DFT results

r2SCAN+SOC run on Ag2SrSiSe2S2 [C2], n-type carriers (remark: The undoped crystal's own electrons and holes change the coefficient by 10 μV/K or more up to 10¹⁸ per cm³ at 900 K, and the second set's often at heavier doping and lower temperature too. Those values hang on the gap, and on giving electrons and holes the same relaxation time. r2SCAN usually makes a gap too narrow. HSE06 gives these bands a gap of 1.35 eV) finished: Seebeck coefficient at 300 K (doping 1e+18 per cm³) = -325 μV/K, Seebeck coefficient at 300 K (doping 1e+19 per cm³) = -145 μV/K, Seebeck coefficient at 300 K (doping 1e+20 per cm³) = -40 μV/K
r2SCAN+SOC run on UH12C8O6 [P-1], n-type carriers (remark: The electrons are so heavy that they may hop rather than move in bands, which the calculation assumes) finished: Seebeck coefficient at 300 K (doping 1e+18 per cm³) = -773 μV/K, Seebeck coefficient at 300 K (doping 1e+19 per cm³) = -574 μV/K, Seebeck coefficient at 300 K (doping 1e+20 per cm³) = -375 μV/K, Seebeck coefficient at 300 K (doping 1e+21 per cm³) = -167 μV/K
HSE06+SOC run on Ag5YBa2S6 [C2/m], n-type carriers finished: Seebeck coefficient at 300 K (doping 1e+18 per cm³) = -432 μV/K, Seebeck coefficient at 300 K (doping 1e+19 per cm³) = -241 μV/K, Seebeck coefficient at 300 K (doping 1e+20 per cm³) = -92 μV/K
HSE06+SOC run on triclinic Mo2Ag2O7, n-type carriers finished: Seebeck coefficient at 300 K (doping 1e+18 per cm³) = -672 μV/K, Seebeck coefficient at 300 K (doping 1e+19 per cm³) = -474 μV/K, Seebeck coefficient at 300 K (doping 1e+20 per cm³) = -278 μV/K, Seebeck coefficient at 300 K (doping 1e+21 per cm³) = -108 μV/K
r2SCAN+SOC run on C6H6CaCl2N2O [Pc], n-type carriers finished: Seebeck coefficient at 300 K (doping 1e+18 per cm³) = -625 μV/K, Seebeck coefficient at 300 K (doping 1e+19 per cm³) = -427 μV/K, Seebeck coefficient at 300 K (doping 1e+20 per cm³) = -231 μV/K
r2SCAN+SOC run on CoMoB [Pnma], n-type carriers (remark: The undoped crystal's own electrons and holes change the coefficient by 10 μV/K or more up to 10²¹ per cm³ at 300 K, up to 10²¹ at 600 K and up to 10²¹ at 900 K, and the second set's often at heavier doping and lower temperature too. Those values, of which some even have their sign reversed, hang on the overlap, and on giving electrons and holes the same relaxation time. r2SCAN can close a real gap. HSE06 gives these bands no gap) finished: Seebeck coefficient at 300 K (doping 1e+18 per cm³) = 7 μV/K, Seebeck coefficient at 300 K (doping 1e+19 per cm³) = 7 μV/K, Seebeck coefficient at 300 K (doping 1e+20 per cm³) = 5 μV/K, Seebeck coefficient at 300 K (doping 1e+21 per cm³) = -7 μV/K
HSE06+SOC run on AgBO2 [C2/c], n-type carriers finished: Seebeck coefficient at 300 K (doping 1e+18 per cm³) = -474 μV/K, Seebeck coefficient at 300 K (doping 1e+19 per cm³) = -279 μV/K, Seebeck coefficient at 300 K (doping 1e+20 per cm³) = -110 μV/K, Seebeck coefficient at 300 K (doping 1e+21 per cm³) = -28 μV/K
r2SCAN+SOC run on Sc2Ge2O7 [Fd-3m], electrons finished: Seebeck coefficient at 300 K (doping 1e+18 per cm³) = -729 μV/K, Seebeck coefficient at 300 K (doping 1e+19 per cm³) = -530 μV/K, Seebeck coefficient at 300 K (doping 1e+20 per cm³) = -334 μV/K, Seebeck coefficient at 300 K (doping 1e+21 per cm³) = -150 μV/K
HSE06+SOC run on SrBa2F6 [Immm], n-type carriers finished: Seebeck coefficient at 300 K (doping 1e+18 per cm³) = -406 μV/K, Seebeck coefficient at 300 K (doping 1e+19 per cm³) = -215 μV/K, Seebeck coefficient at 300 K (doping 1e+20 per cm³) = -69 μV/K
HSE06+SOC run on Cd(H2PO3)2·H2O [P-1], n-type carriers finished: Seebeck coefficient at 300 K (doping 1e+18 per cm³) = -607 μV/K, Seebeck coefficient at 300 K (doping 1e+19 per cm³) = -409 μV/K, Seebeck coefficient at 300 K (doping 1e+20 per cm³) = -215 μV/K, Seebeck coefficient at 300 K (doping 1e+21 per cm³) = -50 μV/K
r2SCAN+SOC run on spinel Sc2MgSe4, mobile holes (h⁺) finished: Seebeck coefficient at 300 K (doping 1e+18 per cm³) = 511 μV/K, Seebeck coefficient at 300 K (doping 1e+19 per cm³) = 315 μV/K, Seebeck coefficient at 300 K (doping 1e+20 per cm³) = 138 μV/K, Seebeck coefficient at 300 K (doping 1e+21 per cm³) = 40 μV/K
r2SCAN+SOC run on YMgInS4 [Imma], holes (remark: The undoped crystal's own electrons and holes change the coefficient by 10 μV/K or more up to 10¹⁸ per cm³ at 900 K, and the second set's often at heavier doping and lower temperature too. Those values hang on the gap, and on giving electrons and holes the same relaxation time. r2SCAN usually makes a gap too narrow. HSE06 gives these bands a gap of 1.69 eV) finished: Seebeck coefficient at 300 K (doping 1e+18 per cm³) = 582 μV/K, Seebeck coefficient at 300 K (doping 1e+19 per cm³) = 387 μV/K, Seebeck coefficient at 300 K (doping 1e+20 per cm³) = 208 μV/K, Seebeck coefficient at 300 K (doping 1e+21 per cm³) = 83 μV/K
r2SCAN+SOC run on AgAl5Se8 [P-42m], holes finished: Seebeck coefficient at 300 K (doping 1e+18 per cm³) = 632 μV/K, Seebeck coefficient at 300 K (doping 1e+19 per cm³) = 434 μV/K, Seebeck coefficient at 300 K (doping 1e+20 per cm³) = 235 μV/K, Seebeck coefficient at 300 K (doping 1e+21 per cm³) = 58 μV/K